CrVO4-type InVO4, neutral O-site vacancy (v_O) / r2SCAN+U / ΔM_tot per vacancy: 0.00 μB
Rh2GeSb [No. 11] / DFT (r2SCAN) / Rh 4d partial density of states at the Fermi level per eV per Rh atom: 0.18 / Ge 4s partial density of states at the Fermi level per eV per Ge atom: 0.018 / Ge 4p partial density of states at the Fermi level per eV per Ge atom: 0.12 / Sb 5s partial density of states at the Fermi level per eV per Sb atom: 0.029 / Sb 5p partial density of states at the Fermi level per eV per Sb atom: 0.13
MgIrGe [No. 62] / DFT (r2SCAN) / reflectance at a wavelength of 450 nm: 40 % / reflectance at a wavelength of 550 nm: 48 % / reflectance at a wavelength of 633 nm: 53 % / reflectance at a wavelength of 650 nm: 53 %
10H-SiC [P3m1] / DFT-PBEsol / hole conductivity effective mass (directional harmonic mean): 0.628 m0; vs measured: SiC (6H, P63mc): hole mass = 1 m_e (p-type, Hall measurements)
(10-14) GaCr(BO3)2 surface [No. 148] / DFT (r2SCAN) / E_vac − E_VBM: 6.78 eV
SrLaAlS4 [No. 11] / hybrid DFT (HSE06) / electronic contribution to the dielectric constant: 4.87 / refraction index: 2.21 / birefringence Δn: 0.082 / electronic zero-frequency reflectivity R(0): 0.142 / high-frequency polarizability α_∞: 23.3 Å³ per formula unit
Ba2Nb2O7 [No. 12] / DFT (r2SCAN) / vibrational contribution to the free energy at 50 K: 58 meV/atom / vibrational contribution to the free energy at 100 K: 54 meV/atom / vibrational contribution to the free energy at 200 K: 39 meV/atom / vibrational contribution to the free energy at 298 K: 15 meV/atom / vibrational contribution to the free energy at 600 K: -95 meV/atom / vibrational contribution to the free energy at 1000 K: -297 meV/atom
full-Heusler Fe2TaAl / DFT (r2SCAN) / frequency ω of the strongest infrared-active mode: 223 cm⁻¹ / absolute infrared intensity of the most intense band: 2442 km/mol / total intensity of the IR-active modes: 4275 km/mol / highest polar LO phonon frequency: 392 cm⁻¹
TaRu [Cmmm] / DFT (r2SCAN) / L* value: 78 / a* coordinate in CIELAB color space: 1 / yellowness (b*): -1 / C*_ab: 2
NaLi3GeO4 [No. 88] / DFT (r2SCAN) / Na c-axis RMS displacement at 298 K: 0.158 Å / root-mean-square displacement of sodium perpendicular to the c axis at 298 K: 0.126 Å / Li c-axis RMS displacement at 298 K: 0.103 Å / root-mean-square displacement of lithium perpendicular to the c axis at 298 K: 0.115 Å / Ge c-axis RMS displacement at 298 K: 0.074 Å / root-mean-square displacement of germanium perpendicular to the c axis at 298 K: 0.074 Å
ScTa2Ru [No. 71] / DFT (r2SCAN) / plasma frequency ω_p: 4.71 eV / v_F,rms: 4.60 ×10⁵ m/s / resistivity–mean free path product (ρλ): 10.9 ×10⁻¹⁶ Ω m² / lowest Drude plasma frequency: 3.63 eV / ω_p,max: 5.49 eV / product of bulk resistivity and mean free path (ρ_0λ) along the optimal axis: 7.86 ×10⁻¹⁶ Ω m²
CdZrBr6 [No. 163] / r2SCAN+rVV10 / main component V_zz of the EFG tensor at Br: -14.5 ×10²¹ V/m² / bromine electric field gradient (EFG) asymmetry parameter: 0.27 / Br quadrupolar coupling magnitude: 108 MHz / highest-frequency Br NQR line: 54.9 MHz
o-HfO2 [No. 29], hole transport / PBEsol on HSE06 bands+SOC / total DOS mass m_d* at T = 300 K: 2.5 m0 / effective DOS N_eff (T = 300 K): 10 ×10¹⁹ per cm³ / modeled Seebeck coefficient at a carrier concentration of 1 × 10¹⁸ cm⁻³ and 300 K: 570 uV/K / modelled peak thermoelectric power factor at 300 K: 3.9 μW/(cm K²) / electronic contribution to the dielectric constant: 4.40 / total dielectric constant (electronic + ionic): 23.4
Rh2IrInB [No. 123] / DFT (r2SCAN) / boron electric field gradient (EFG) asymmetry parameter: 0.00 / B quadrupolar coupling magnitude: 0.379 MHz / highest-frequency B NQR line: 0.189 MHz
AgAu [No. 59] / DFT (r2SCAN) / E_form: -0.05 eV atom⁻¹; vs measured: Ag0.5Au0.5 (alloy, Fm-3m): formation enthalpy = -0.95 kcal/mol, or -0.0412 eV/atom (solid solution)
TaV3C2As2 [P3m1] / DFT (r2SCAN) / main component V_zz of the EFG tensor at Ta: 5.25 ×10²¹ V/m² / tantalum electric field gradient (EFG) asymmetry parameter: 0.00 / Ta quadrupolar coupling magnitude: 402 MHz / highest-frequency Ta NQR line: 86.2 MHz